First-principles data

Crystal, Space group, Functional, Result
CaLaY2In8, R3m, DFT-PBEsol, "unit cell volume (hexagonal axes, Z = 3) 909.4 Å³; volume per atom 25.26 Å³"
Cs2Na2HgP2, R-3m, r2SCAN+D3(BJ), unit cell volume (hexagonal axes) 733.7 Å³; number of atoms in the cell 21
Mn2O3, Ia-3, MACE-MPA-0 (machine-learned potential), unit cell volume (Z = 16) 895.2 Å³
Zr6NiGa2, P-62m, DFT-PBEsol, unit cell volume 173.5 Å³; number of formula units Z 1
LiMn5Te6, P-31m, DFT-r2SCAN, unit cell volume (12 atoms) 289.6 Å³; volume per atom 24.13 Å³
Li3TaSe4, I-42m, HSEsol, unit cell volume 390.7 Å³; number of formula units Z 2; volume per atom 24.42 Å³
HfZrNb2N4, Pmm2, PET-MAD-S 1.6 (machine-learned potential), unit cell volume 89.52 Å³; number of formula units Z 1; volume per atom 11.19 Å³
AlBNSb, P3m1, rev-vdW-DF2, unit cell volume (Z = 3) 180.5 Å³; volume per atom 15.04 Å³
MnFe2O2F4, P42/mnm, r2SCAN+U, unit cell volume 207.7 Å³; number of atoms in the cell 18
YCuMnTe3, Cmcm, r2SCAN+rVV10, unit cell volume 677.0 Å³; number of atoms in the cell 24
Li2ScGaTe4, I-4, DFT-r2SCAN, unit cell volume (Z = 2) 513.6 Å³
NaSrPaZrO6, P2_1, DFT-r2SCAN, unit cell volume (20 atoms) 286.2 Å³; volume per atom 14.31 Å³